Q: What does r2SCAN+rVV10 and r2SCAN give for Ga2S3 (Cm)?
A: The maximum thickness-shear electromechanical coupling coefficient k² is 4.2 %, the max. e31,f (clamped film) is 0.23 C m⁻² and the maximum piezoelectric energy-harvesting figure of merit (FOM) is 0.86 GPa.

Task: estimate the r2SCAN+rVV10 and r2SCAN result for Ba₅OSe₄ (I4, No. 79).
Answer: maximum thickness-shear electromechanical coupling coefficient k² 0.4 %, max. e31,f (clamped film) 0.13 C m⁻² and maximum piezoelectric energy-harvesting figure of merit (FOM) 0.13 GPa

Task: estimate the r2SCAN+U+rVV10 and HSE06 result for Fe(CO₃)(O₂) (P1, No. 1).
Answer: maximum thickness-shear electromechanical coupling coefficient k² 10.3 %, max. e31,f (clamped film) 0.81 C m⁻² and maximum piezoelectric energy-harvesting figure of merit (FOM) 6.8 GPa

Q: What does r2SCAN+rVV10 and r2SCAN give for ordered Cd₀.₅Zn₀.₅Se (R3m, No. 160)?
A: The maximum thickness-shear electromechanical coupling coefficient k² is 0.7 %, the max. e31,f (clamped film) is 0.17 C m⁻² and the maximum piezoelectric energy-harvesting figure of merit (FOM) is 0.3 GPa.

Q: What does r²SCAN give for Zr₂(PO₄)₂(SO₄) (Cc, No. 9)?
A: The maximum thickness-shear electromechanical coupling coefficient k² is 0.2 %, the max. e31,f (clamped film) is 0.08 C m⁻² and the maximum piezoelectric energy-harvesting figure of merit (FOM) is 0.09 GPa.

Q: What does r²SCAN give for ordered ZnSn₀.₅Si₀.₅As₂ (I4̄, No. 82)?
A: The maximum thickness-shear electromechanical coupling coefficient k² is 0.1 %, the max. e31,f (clamped film) is 0.11 C m⁻² and the maximum piezoelectric energy-harvesting figure of merit (FOM) is 0.1 GPa.